As4BeHgSn2 [I-4, tetragonal] by DFT (PBEsol) → G_Hill 31.03 GPa, Young's modulus (Voigt–Reuss–Hill average) 79.56 GPa, c11 87.49 GPa, c12 47.49 GPa, c13 46.62 GPa, c33 90.79 GPa
IrPS [Pmn2_1, orthorhombic] by PET-OMat-S+D3(BJ) (machine-learned potential) → G_Hill 116.7 GPa, Young's modulus (Voigt–Reuss–Hill average) 291.9 GPa, Poisson's ratio (Hill) 0.251, polycrystalline longitudinal sound velocity 6.190 km/s, vt (polycrystal) 3.571 km/s, θD from the mean sound velocity 474.1 K